{"formula": "K3WP3 (potassium tungsten phosphide)", "sg": "C2/m, no. 12", "xc": "DFT-PBE", "unit-cell volume (28 atoms) [Å³]": 888.2, "volume per atom [Å³]": 31.72}
{"formula": "intermetallic LiCd", "sg": "Pm-3m, no. 221", "xc": "MACE-MPA-0 (machine-learned potential)", "unit-cell volume (2 atoms) [Å³]": 36.71}
{"formula": "CuAlO2", "sg": "P4mm", "xc": "DFT-PBEsol", "unit-cell volume [Å³]": 41.95, "number of atoms in the cell": 4, "volume per atom [Å³]": 10.49}
{"formula": "RbTl2F7", "sg": "Cmmm", "xc": "DFT-PBEsol", "unit-cell volume [Å³]": 337.0, "number of formula units Z": 2}
{"formula": "MnOF", "sg": "Pmmn, no. 59", "xc": "r2SCAN+rVV10", "unit-cell volume (Z = 2) [Å³]": 64.98, "volume per atom [Å³]": 10.83}
{"formula": "Ba2Bi3SbO8", "sg": "Cm, no. 8", "xc": "r2SCAN+D3(BJ)", "unit-cell volume (Z = 2) [Å³]": 540.2}
{"formula": "CaSeO3", "sg": "Pnma, no. 62", "xc": "DFT-PBE", "unit-cell volume (20 atoms) [Å³]": 299.3}
{"formula": "CaCdRuZn3", "sg": "R3m", "xc": "DFT-HSE06", "unit-cell volume (hexagonal axes) [Å³]": 317.0, "number of atoms in the cell": 18}